Simulation summary

Formula, Space group, Functional, Result
Nb2Ni9Ga, P4/mmm, DFT-r2SCAN, average Bader volume per Nb atom 12.1 Å3; average Bader volume per Ni atom 11.7 Å3; average Bader volume per Ga atom 11.5 Å3
NdP, Fm-3m, DFT-r2SCAN, average Bader volume per Nd atom 20.0 Å3; average Bader volume per P atom 31.6 Å3
Ti5Pd5Cu2, C2/m, DFT-r2SCAN, average Bader volume per Ti atom 11.2 Å3; average Bader volume per Pd atom 19.0 Å3; average Bader volume per Cu atom 13.8 Å3
Rb2InSbI6, R3, r2SCAN+rVV10, average Bader volume per Rb atom 33.5 Å3; average Bader volume per In atom 26.7 Å3; average Bader volume per Sb atom 23.5 Å3; average Bader volume per I atom 54.9 Å3